Simulation summary

crystal & space group & functional & ratio of the second-greatest to the greatest of the three principal plasma energies & share of sunlight that a flat surface absorbs [%] & transmittance of daylight through a film 200 nm thick [%] & plasmonic quality −ε1/ε2 at 555 nm & reflectance at 555 nm [%] & contrast of the reflectance between polarisations at 555 nm [points] \\
\hline
Zr$_2$CCl$_2$ & P$\bar{3}$m1 & DFT-r2SCAN & 1 & 51 & 10 & 0.00 & 29 & 2 \\